Simulation summary

* LaRhSi [#14]: r²SCAN lanthanum 5d density of states at the Fermi energy per eV per lanthanum atom 0.38, lanthanum 4f density of states at the Fermi energy per eV per lanthanum atom 0.047, rhodium 4d density of states at the Fermi energy per eV per rhodium atom 0.18, silicon 3p density of states at the Fermi energy per eV per silicon atom 0.18
* Y2Fe3Ge5 [Ibam]: r²SCAN yttrium 4d density of states at the Fermi energy per eV per yttrium atom 0.34, iron 3d density of states at the Fermi energy per eV per iron atom 0.76, germanium 4s density of states at the Fermi energy per eV per germanium atom 0.024, germanium 4p density of states at the Fermi energy per eV per germanium atom 0.14
* SrLaAgAu [Amm2]: r²SCAN strontium 4d density of states at the Fermi energy per eV per strontium atom 0.61, lanthanum 5d density of states at the Fermi energy per eV per lanthanum atom 1.34, lanthanum 4f density of states at the Fermi energy per eV per lanthanum atom 0.14, silver 4d density of states at the Fermi energy per eV per silver atom 0.030, gold 5d density of states at the Fermi energy per eV per gold atom 0.048
* SrMnGa3 [I-4m2]: r²SCAN strontium 4d density of states at the Fermi energy per eV per strontium atom 0.21, manganese 3d density of states at the Fermi energy per eV per manganese atom 0.25, gallium 4s density of states at the Fermi energy per eV per gallium atom 0.024, gallium 4p density of states at the Fermi energy per eV per gallium atom 0.20
* Ca2ScZrSb4 [#10]: r2SCAN+rVV10 calcium 3d density of states at the Fermi energy per eV per calcium atom 0.13, scandium 3d density of states at the Fermi energy per eV per scandium atom 0.18, zirconium 4d density of states at the Fermi energy per eV per zirconium atom 0.23, antimony 5s density of states at the Fermi energy per eV per antimony atom 0.004, antimony 5p density of states at the Fermi energy per eV per antimony atom 0.35
* Ca6Cu2Zn [#71]: r²SCAN calcium 3d density of states at the Fermi energy per eV per calcium atom 0.76, copper 3d density of states at the Fermi energy per eV per copper atom 0.052, zinc 3d density of states at the Fermi energy per eV per zinc atom 0.004
* BaPdSnSi2 [#107]: r²SCAN barium 5d density of states at the Fermi energy per eV per barium atom 0.21, palladium 4d density of states at the Fermi energy per eV per palladium atom 0.20, tin 5s density of states at the Fermi energy per eV per tin atom 0.031, tin 5p density of states at the Fermi energy per eV per tin atom 0.29, silicon 3p density of states at the Fermi energy per eV per silicon atom 0.37
* YV6Sn4Ge2 [P6/mmm]: r²SCAN yttrium 4d density of states at the Fermi energy per eV per yttrium atom 0.36, vanadium 3d density of states at the Fermi energy per eV per vanadium atom 0.77, tin 5s density of states at the Fermi energy per eV per tin atom 0.009, tin 5p density of states at the Fermi energy per eV per tin atom 0.13, germanium 4s density of states at the Fermi energy per eV per germanium atom 0.004, germanium 4p density of states at the Fermi energy per eV per germanium atom 0.086
* Nb5ZnSb2 [#140]: r²SCAN niobium 4d density of states at the Fermi energy per eV per niobium atom 0.82, zinc 3d density of states at the Fermi energy per eV per zinc atom 0.025, antimony 5s density of states at the Fermi energy per eV per antimony atom 0.014, antimony 5p density of states at the Fermi energy per eV per antimony atom 0.13
* CaMgPt [P-62m]: r²SCAN calcium 3d density of states at the Fermi energy per eV per calcium atom 0.25, platinum 5d density of states at the Fermi energy per eV per platinum atom 0.11
* RaZnAm2S5 [#140]: r²SCAN radium 6d density of states at the Fermi energy per eV per radium atom 0.039, zinc 3d density of states at the Fermi energy per eV per zinc atom 0.013, americium 6d density of states at the Fermi energy per eV per americium atom 0.057, americium 5f density of states at the Fermi energy per eV per americium atom 1.86, sulfur 3p density of states at the Fermi energy per eV per sulfur atom 0.31
* Y7Co2Se2 [Imm2]: r²SCAN yttrium 4d density of states at the Fermi energy per eV per yttrium atom 0.66, cobalt 3d density of states at the Fermi energy per eV per cobalt atom 0.30, selenium 4p density of states at the Fermi energy per eV per selenium atom 0.044
* HfBe5 [#191]: r²SCAN hafnium 5d density of states at the Fermi energy per eV per hafnium atom 0.87
* Pd2Ge3 [#62]: r²SCAN palladium 4d density of states at the Fermi energy per eV per palladium atom 0.10, germanium 4s density of states at the Fermi energy per eV per germanium atom 0.034, germanium 4p density of states at the Fermi energy per eV per germanium atom 0.20
* rock-salt GeS: r²SCAN germanium 4s density of states at the Fermi energy per eV per germanium atom 0.00, germanium 4p density of states at the Fermi energy per eV per germanium atom 0.003, sulfur 3p density of states at the Fermi energy per eV per sulfur atom 0.001
* Ca4AlSi3 [#25]: r²SCAN calcium 3d density of states at the Fermi energy per eV per calcium atom 0.22, aluminum 3p density of states at the Fermi energy per eV per aluminum atom 0.33, silicon 3p density of states at the Fermi energy per eV per silicon atom 0.13
* Nb3Co3Ir2 [#47]: r²SCAN niobium 4d density of states at the Fermi energy per eV per niobium atom 0.66, cobalt 3d density of states at the Fermi energy per eV per cobalt atom 0.69, iridium 5d density of states at the Fermi energy per eV per iridium atom 0.42
* Zr2Ru4Ga3 [#12]: r²SCAN zirconium 4d density of states at the Fermi energy per eV per zirconium atom 0.21, ruthenium 4d density of states at the Fermi energy per eV per ruthenium atom 0.58, gallium 4s density of states at the Fermi energy per eV per gallium atom 0.051, gallium 4p density of states at the Fermi energy per eV per gallium atom 0.14
* LaGa2Ge [#123]: r²SCAN lanthanum 5d density of states at the Fermi energy per eV per lanthanum atom 0.41, lanthanum 4f density of states at the Fermi energy per eV per lanthanum atom 0.13, gallium 4s density of states at the Fermi energy per eV per gallium atom 0.086, gallium 4p density of states at the Fermi energy per eV per gallium atom 0.33, germanium 4s density of states at the Fermi energy per eV per germanium atom 0.054, germanium 4p density of states at the Fermi energy per eV per germanium atom 0.34
* LaNi9Si4 [#140]: r²SCAN lanthanum 5d density of states at the Fermi energy per eV per lanthanum atom 0.63, lanthanum 4f density of states at the Fermi energy per eV per lanthanum atom 0.080, nickel 3d density of states at the Fermi energy per eV per nickel atom 0.68, silicon 3p density of states at the Fermi energy per eV per silicon atom 0.40
* WPt6Ag [#123]: r²SCAN tungsten 5d density of states at the Fermi energy per eV per tungsten atom 0.66, platinum 5d density of states at the Fermi energy per eV per platinum atom 0.61, silver 4d density of states at the Fermi energy per eV per silver atom 0.15
* Mg2RhPd9 [#123]: r²SCAN rhodium 4d density of states at the Fermi energy per eV per rhodium atom 1.67, palladium 4d density of states at the Fermi energy per eV per palladium atom 1.06
* ZrTi3Sb2 [#26]: r²SCAN zirconium 4d density of states at the Fermi energy per eV per zirconium atom 0.60, titanium 3d density of states at the Fermi energy per eV per titanium atom 0.64, antimony 5s density of states at the Fermi energy per eV per antimony atom 0.015, antimony 5p density of states at the Fermi energy per eV per antimony atom 0.091
* Ca4HgSn2 [#166]: r²SCAN calcium 3d density of states at the Fermi energy per eV per calcium atom 0.025, mercury 5d density of states at the Fermi energy per eV per mercury atom 0.00, tin 5s density of states at the Fermi energy per eV per tin atom 0.00, tin 5p density of states at the Fermi energy per eV per tin atom 0.004
* FeAl [#123]: r²SCAN iron 3d density of states at the Fermi energy per eV per iron atom 0.71, aluminum 3p density of states at the Fermi energy per eV per aluminum atom 0.19
* Sc2CuAg [#123]: r²SCAN scandium 3d density of states at the Fermi energy per eV per scandium atom 0.84, copper 3d density of states at the Fermi energy per eV per copper atom 0.11, silver 4d density of states at the Fermi energy per eV per silver atom 0.058
* Y2MgCo2 [Immm]: r²SCAN yttrium 4d density of states at the Fermi energy per eV per yttrium atom 0.48, cobalt 3d density of states at the Fermi energy per eV per cobalt atom 0.59
* Sc4Mg3In2 [#164]: r²SCAN scandium 3d density of states at the Fermi energy per eV per scandium atom 0.76, indium 5s density of states at the Fermi energy per eV per indium atom 0.007, indium 5p density of states at the Fermi energy per eV per indium atom 0.23
* Sr2Ni2GeN [#71]: r²SCAN strontium 4d density of states at the Fermi energy per eV per strontium atom 0.25, nickel 3d density of states at the Fermi energy per eV per nickel atom 0.71, germanium 4s density of states at the Fermi energy per eV per germanium atom 0.030, germanium 4p density of states at the Fermi energy per eV per germanium atom 0.39, nitrogen 2p density of states at the Fermi energy per eV per nitrogen atom 0.47
* La5Rh3 [#2]: r²SCAN lanthanum 5d density of states at the Fermi energy per eV per lanthanum atom 0.77, lanthanum 4f density of states at the Fermi energy per eV per lanthanum atom 0.069, rhodium 4d density of states at the Fermi energy per eV per rhodium atom 0.17
* Ca2Cu3Si [#166]: r²SCAN calcium 3d density of states at the Fermi energy per eV per calcium atom 0.42, copper 3d density of states at the Fermi energy per eV per copper atom 0.086, silicon 3p density of states at the Fermi energy per eV per silicon atom 0.42
* Au7Sb [#12]: r²SCAN gold 5d density of states at the Fermi energy per eV per gold atom 0.083, antimony 5s density of states at the Fermi energy per eV per antimony atom 0.046, antimony 5p density of states at the Fermi energy per eV per antimony atom 0.49